RuRhGaSn (F4̄3m) by r2SCAN => energy above hull 92 meV/atom, cohesive energy 4.81 eV/atom, states at Fermi level 0.36 per eV per atom, unenhanced Sommerfeld coefficient 3.40 mJ/(mol K²), density 10.78 g/cm³, formation energy with spin-orbit coupling -0.350 eV/atom
ZrRu₃B₂ (P6/mmm) by r2SCAN => energy above hull 51 meV/atom, cohesive energy 6.66 eV/atom, states at Fermi level 0.79 per eV per atom, unenhanced Sommerfeld coefficient 11.22 mJ/(mol K²), density 9.16 g/cm³
Mn₅Rh₆Sn (Immm) by r2SCAN => energy above hull 4 meV/atom, cohesive energy 4.83 eV/atom, states at Fermi level 0.43 per eV per atom, unenhanced Sommerfeld coefficient 12.1 mJ/(mol K²), density 9.67 g/cm³, formation energy with spin-orbit coupling -0.485 eV/atom
Sr₂MgPt₃Al₄ (P4̄m2) by r2SCAN => energy above hull 88 meV/atom, cohesive energy 4.50 eV/atom, states at Fermi level 0.57 per eV per atom, unenhanced Sommerfeld coefficient 13.5 mJ/(mol K²), density 7.23 g/cm³, formation energy with spin-orbit coupling -0.818 eV/atom